DFT results

| Formula | Symmetry | Theory | Result |
|---|---|---|---|
| rhombohedral CrRu7Si8 (chromium ruthenium silicide) | No. 146 | r2SCAN | calculated energy band gap 0.00 eV |
| Rb6MgBr8 | Fm-3m | HSE06 | calculated min. direct gap 5.24 eV; calculated band gap with SOC 5.04 eV; calculated lowest direct bandgap including spin-orbit interaction 5.06 eV |
| monoclinic Rh4Si3As | No. 6 | r2SCAN | mean net atomic charge of Rh from Bader analysis -0.65 e; mean net atomic charge of Si from Bader analysis 0.83 e; mean net atomic charge of As from Bader analysis 0.08 e |
| tetragonal NaCuIn2S4 (sodium copper indium sulfide) | No. 82 | r2SCAN | E_above_hull 52 meV atom⁻¹; atomization energy per atom 3.52 eV/atom; density 3.89 g/cm^3 |